DFT results

formula & symmetry & theory & result & lab value \\
\hline
columbite Nb2MgO6 & - & r2SCAN & average linear CTE at 1000 K 8.3 ppm/°C; average linear CTE at 1300 K 8.4 ppm/°C & - \\
LaFeGe3 & I4mm & r2SCAN & average linear CTE at 1000 K 14.7 ppm/°C & - \\
Ba2NiWO6 & Fm-3m & r2SCAN+U & average linear CTE at 100 K 5.9 ppm/°C; average linear CTE at 200 K 9.0 ppm/°C; average linear CTE at 300 K 10.3 ppm/°C; average linear CTE at 400 K 11.0 ppm/°C; average linear CTE at 500 K 11.4 ppm/°C; average linear CTE at 700 K 11.7 ppm/°C & - \\
CaSnO3 & R-3 & r2SCAN & average linear CTE at 1000 K 8.7 ppm/°C; average linear CTE at 1300 K 8.8 ppm/°C & - \\
epsilon-Ti2N & - & r2SCAN & average linear CTE at 100 K 1.7 ppm/°C; average linear CTE at 200 K 4.3 ppm/°C; average linear CTE at 300 K 5.7 ppm/°C; average linear CTE at 400 K 6.5 ppm/°C; average linear CTE at 500 K 6.9 ppm/°C; average linear CTE at 700 K 7.4 ppm/°C & - \\
TaTi7N8 & #225 & r2SCAN & average linear CTE at 1000 K 9.6 ppm/°C; average linear CTE at 1300 K 9.8 ppm/°C & - \\
AlSrSi & #187 & r2SCAN & average linear CTE at 100 K 9.4 ppm/°C; average linear CTE at 200 K 12.7 ppm/°C; average linear CTE at 300 K 13.8 ppm/°C; average linear CTE at 400 K 14.3 ppm/°C; average linear CTE at 500 K 14.6 ppm/°C & - \\
ZnSeO3 & Pbca & r2SCAN & average linear CTE at 100 K 7.4 ppm/°C; average linear CTE at 200 K 11.0 ppm/°C; average linear CTE at 300 K 12.4 ppm/°C; average linear CTE at 400 K 13.1 ppm/°C; average linear CTE at 500 K 13.5 ppm/°C & - \\
Sc3VO6 & R-3 & r2SCAN+U & average linear CTE at 100 K 2.0 ppm/°C; average linear CTE at 200 K 5.3 ppm/°C; average linear CTE at 300 K 7.0 ppm/°C; average linear CTE at 400 K 7.8 ppm/°C; average linear CTE at 500 K 8.3 ppm/°C; average linear CTE at 700 K 8.7 ppm/°C & - \\
B2 NiGa & Pm-3m & r2SCAN & average linear CTE at 1000 K 18.4 ppm/°C & - \\
rock-salt VN & - & r2SCAN & average linear CTE at 100 K 1.2 ppm/°C; average linear CTE at 200 K 3.4 ppm/°C; average linear CTE at 300 K 4.8 ppm/°C; average linear CTE at 400 K 5.6 ppm/°C; average linear CTE at 500 K 6.1 ppm/°C; average linear CTE at 700 K 6.6 ppm/°C & linear thermal expansion coefficient = 8.1 10⁻⁶/K (fcc) \\
hexagonal La2O2S & #164 & r2SCAN & average linear CTE at 100 K 5.2 ppm/°C; average linear CTE at 200 K 8.4 ppm/°C; average linear CTE at 300 K 9.4 ppm/°C; average linear CTE at 400 K 9.8 ppm/°C; average linear CTE at 500 K 10.0 ppm/°C; average linear CTE at 700 K 10.2 ppm/°C & linear thermal expansion coefficient = 6 10⁻⁶/K (hexagonal, single crystal, along c) \\
ZnSe2O5 & #60 & r2SCAN & average linear CTE at 100 K 5.7 ppm/°C; average linear CTE at 200 K 9.0 ppm/°C; average linear CTE at 300 K 10.5 ppm/°C; average linear CTE at 400 K 11.3 ppm/°C; average linear CTE at 500 K 11.7 ppm/°C; average linear CTE at 700 K 12.1 ppm/°C & - \\